Computed values

Formula, Symmetry, Case, Method, Remark, Result
CsMnZrF7, Cmcm, -, r2SCAN+U, has imaginary modes; without LO-TO splitting, highest zone-center phonon 568 cm⁻¹
aluminum selenide, "Imm2, orthorhombic", T = 600 K, r2SCAN+rVV10, -, median speed (heat carriers along the best direction) 1.8 km/s; median lifetime (heat carriers along the best direction) 7.9 ps
Cu₈W, "I4/mmm, tetragonal", cell parameters taken from WNi₈, PET-OMat-S (machine-learned potential), -, shear modulus (Hill average) 59.09 GPa; Young's modulus (Hill average) 164.4 GPa; elastic constant C11 375.7 GPa; elastic constant C12 146.9 GPa; elastic constant C13 237.1 GPa; elastic constant C33 269.7 GPa
Cd₄Cs₃F₁₂, "Im3̄m, cubic", -, r2SCAN meta-GGA, -, plasma frequency 1.77 eV; rms Fermi velocity 2.55 ×10⁵ m/s; resistivity times mean free path 40.7 ×10⁻¹⁶ Ω m²
orthorhombic FeMnP(100), "Pnma, orthorhombic", "outermost layer Mn, subsurface Fe", r2SCAN meta-GGA, -, tensile surface stress averaged over directions -1.8 N/m
ordered Rb₀.₂K₀.₈H, "C2/m, monoclinic", -, r2SCAN meta-GGA, -, "electrons per atom (filled shells, Rb 4p) 6.0; band centre from the valence band top (filled shells, Rb 4p) -10.32 eV; electrons per atom (filled shells, K 3p) 6.0; band centre from the valence band top (filled shells, K 3p) -12.97 eV; electrons per atom (filled shells, H 1s) 1.6; band centre from the valence band top (filled shells, H 1s) -0.36 eV"
FeLa₂LiO₆, "R3̄, rhombohedral", -3% biaxial strain parallel to (112̄0), r2SCAN meta-GGA, not the ground state, volume 10.8 Å³ per atom
K4(O2)F2, C2/m, -, HSE06 hybrid DFT, -, calculated band gap 4.01 eV